Formula & Space group & Theory & Result \\
\hline
K4PtTeSe4 & Pmmm & r2SCAN+rVV10 & magnetic moment per formula unit 0.00 μB \\
TiSnTe & P4/nmm & PBEsol & total magnetic moment per formula unit 0.00 μB \\
CdBe3Se4 & R3m & r2SCAN & total magnetic moment per formula unit 0.00 μB \\
RbCoBr3 & I4/mcm & r2SCAN+rVV10 & total spin moment 0.00 μB/formula unit \\